## Si5C in P3m1, trigonal, (0001) in-plane biaxial strain of +1.6%
Tersoff (force field) results
lowest optical phonon at the zone centre (negative if imaginary): 133.2 cm⁻¹

## Ga3GeCN3 in Pm, at 1.5 GPa
DFT-PBEsol results
lowest optical phonon at the zone centre (negative if imaginary): 136.9 cm⁻¹
mean electronic relative permittivity: 6.362
long-wavelength refractive index (mean over directions): 2.522

## ZrTiNbAu in P4mm, tetragonal
DFT (r2SCAN) results
lowest optical phonon at the zone centre (negative if imaginary): 103.5 cm⁻¹

## ordered SrTi0.5Zr0.5O3 in C2/m, monoclinic
rigid-ion Morse (force field) results
lowest optical phonon at the zone centre (negative if imaginary): 20.36 cm⁻¹